{"formula": "LiTaRu₂", "sg": "Fm-3m", "xc": "DFT-PBE", "unit-cell volume [Å³]": 228.4, "number of formula units Z": 4, "volume per atom [Å³]": 14.27}
{"formula": "CaLu₃Pd₄", "sg": "Im-3m", "xc": "DFT-r2SCAN", "unit-cell volume [Å³]": 322.7, "number of formula units Z": 2}
{"formula": "Cs2CdHgBr6", "sg": "Fm-3m", "xc": "DFT-r2SCAN", "unit-cell volume [Å³]": 1389, "number of formula units Z": 4}
{"formula": "Ba3RhO5", "sg": "P4/mbm", "xc": "DFT-r2SCAN", "unit-cell volume (18 atoms) [Å³]": 322.4}
{"formula": "In₂GaAlS₆", "sg": "P-6m2", "xc": "DFT-PBEsol", "unit-cell volume [Å³]": 206.5, "number of formula units Z": 1}
{"formula": "Ca₂Pt₃InGe₄", "sg": "P-4m2", "xc": "DFT-r2SCAN", "unit-cell volume [Å³]": 196.4, "number of formula units Z": 1}
{"formula": "Sc2N", "sg": "P63mc", "xc": "PET-OMAD-S (machine-learned potential)", "unit-cell volume [Å³]": 93.43, "number of atoms in the cell": 6}
{"formula": "Mo₂P₃", "sg": "P-6m2", "xc": "DFT-PBEsol", "unit-cell volume (Z = 1) [Å³]": 76.07}